DFT results

With r2SCAN+rVV10, we obtain for Rb<sub>2</sub>K<sub>2</sub>CdAs<sub>2</sub> (No. 166) a ΔE(VB1–VB2) of 0.28 eV.
Calculations on Cs<sub>5</sub>In(P<sub>2</sub>Se<sub>6</sub>)<sub>2</sub> (No. 84) with r2SCAN+rVV10 yield a ΔE(VB1–VB2) of 0.06 eV.